| Formula | Space group | Functional | ΔEf [eV per atom] |
|---|---|---|---|
| HfZrWC₂ | R3m | SevenNet-0 (machine-learned potential) | -0.58 |
| La₂PtAu₃ | Pmm2 | r2SCAN meta-GGA | -0.94 |
| Nb6RuZn | I4/mmm | r2SCAN meta-GGA | -0.08 |
| PbAtBr₂ | C2/m | r2SCAN+rVV10 | -0.73 |